DFT results

R-3m CuInO2 (01-12) on a R-3 ZnPdF6 (12-32) substrate
functional: r2SCAN+rVV10
work of separation: 1.14 J/m²
shortest distance across: 1.94 Å
interface dipole: -3.13 eV

yttrium ruthenate pyrochlore, -1.5% uniaxial strain along [001]
functional: r2SCAN
net moment: 0.36 μB/atom

I213 Hg3S2Cl2(100) on P42/mnm TiO2(100)
functional: r2SCAN+rVV10 with HSE06 band edges
valence offset (film less substrate): 0.411 eV
conduction offset (film less substrate): 0.113 eV

monoclinic potassium hexafluoroyttrate
functional: BEEF-vdW
energy of formation: -3.50 eV/atom

Ca3MgPd3 (Cmcm)
functional: r2SCAN
shear modulus: 24.2 GPa
Young's modulus: 63.4 GPa
Poisson ratio: 0.31
density: 4.79 g/cm³
hydrostatic bulk modulus: 56.3 GPa
universal anisotropy index: 0.17

Ni2GaSi (P-6m2)
functional: r2SCAN
energy of formation: -0.34 eV/atom

Cs3TcN3 (C2/m)
functional: HSE06
theoretical band gap: 1.75 eV

Y(SeO3)F (P21/c)
functional: r2SCAN
theoretical least direct gap: 4.98 eV

AcMn2O6 (P-31m)
functional: r2SCAN+U
magnetisation: 0.51 T
spin polarisation at Fermi level: 100 %

UNi2Ge2 (I4/mmm)
functional: SCAN+rVV10
density of states within about 0.4 eV of the Fermi level: 1.604 states/eV per atom
largest spin moment on one atom: 2.198 μB

Y3LuCo4 (Cm), at 2.5 GPa
functional: r2SCAN+SOC
density of states within about 0.2 eV of the Fermi level: 0.886 states/eV per atom

Ni8Pd3As4 (Fm-3m), Cu_{i}
functional: r2SCAN
volume that one added Cu atom takes up: 12.8 Å³
change of the cell's net moment with one Cu atom added: 0.00 μB

Ta4CoAl3 (Cm)
functional: PBEsol
density of states within about 0.2 eV of the Fermi level: 0.843 states/eV per atom
spin polarisation near the Fermi level: -5.01 %
largest spin moment on one atom: 0.478 μB

CaCuN (P42/mmc), Cu_{Ca}
functional: DD-RSH-CAM
transition level above valence band (0/-1): 0.90 eV
transition level below conduction band (0/-1): 0.99 eV

SrPdTl (P-62m)
functional: PBEsol
remark: without LO-TO splitting
top optical phonon: 134 cm-1

MgPt2In (I4/mmm), +3% biaxial strain in the (001) plane
functional: LAK
theoretical band gap: 0.00 eV

V5Mn4Fe (P4/mmm)
functional: r2SCAN
remark: may be wrong, to judge by measurements
Curie temperature: 2650 K
mean field temperature: 3670 K
Curie Weiss temperature: -6680 K
magnon bandwidth: 934 meV

Cs2VBr4F2 (C2/m)
functional: r2SCAN+U+rVV10
electrons per atom (filled shells, F 2p): 5.5
band centre from the valence band top (filled shells, F 2p): -4.50 eV

cubic zirconium pyrophosphate (Pa-3), electrons as charge carriers
functional: HSE06 with spin–orbit coupling
Seebeck coefficient at 300 K (doping 1e+18 per cm³): -600 μV/K
Seebeck coefficient at 300 K (doping 1e+19 per cm³): -402 μV/K
Seebeck coefficient at 300 K (doping 1e+20 per cm³): -213 μV/K
Seebeck coefficient at 300 K (doping 1e+21 per cm³): -68 μV/K

double perovskite LiNd2IrO6
functional: r2SCAN shifted to the HSE06 gap
remark: 4f levels left out
theoretical onset above band gap: 0.07 eV
onset of direct absorption at 10 per μm: 1.68 eV
direct absorption at 589 nm: 17 per μm
efficiency of an ideal solar cell 0.5 μm thick by direct absorption: 26.9 %

Ag2BeGeSe4 (I-4), Va_{Ge}
functional: r2SCAN with HSE06 band edges
remark: further charges may be stable
transition level above valence band (-1/-2): 1.19 eV
transition level below conduction band (-1/-2): 0.51 eV
transition level above valence band (-2/-3): 1.44 eV
transition level below conduction band (-2/-3): 0.26 eV

SrSc2O4 (Pnma), Sr on Sc's site, site 4c at 0.07 0.25 0.39
functional: r2SCAN with HSE06 band edges
remark: further charges may be stable
zero phonon line (electron capture at charge 0): 4.13 eV
relaxation energy (electron capture at charge 0): 0.88 eV
mean phonon energy (electron capture at charge 0): 60 meV
lower bound on the Huang Rhys factor (electron capture at charge 0): 14.8
classical barrier to nonradiative capture (electron capture at charge 0): 2.99 eV
emission peak if radiative (electron capture at charge 0): 3.25 eV

AgAlGeSe4 (I-4)
functional: r2SCAN+rVV10
elastic constant (C16): -0.2 GPa

Li2V6O13 (C2/m)
functional: HSE06
sizes of the largest moments within atomic spheres (V): 0.95 μB

Ti2MnGa2 (P4/mbm)
functional: r2SCAN
interband ε2 (0.5 eV): 44
interband ε2 (0.75 eV): 33
interband ε2 (1 eV): 29
interband ε2 (1.25 eV): 26
interband ε2 (1.5 eV): 22
interband ε2 (2 eV): 23

MgInBr2Cl (P4/mmm)
functional: TPSSh
volume: 27.8 Å³/atom

Na2Ga2Te3Se (C2)
functional: r2SCAN+rVV10
volume: 30.9 Å³/atom

NbPdB (Cmcm), (010) facet
functional: r2SCAN
surface energy: 2.04 J/m2

WCoNi2 (I-4m2)
functional: r2SCAN
resistivity times mean free path along worst axis: 15.1 ×10⁻¹⁶ Ω m²

LaAl3O6 (C2/c), (110) facet, terminated by 2 O over Al
functional: r2SCAN
filled surface states above valence top: 0.57 eV
tensile surface stress averaged over directions: 0.2 N/m

NaBiF6 (sodium hexafluorobismuthate) (R-3), start: HSE06
functional: G₀W₀@HSE06 with spin-orbit coupling
theoretical band gap: 8.20 eV

RuOF3 (P212121)
functional: r2SCAN
net moment: 0.00 μB/atom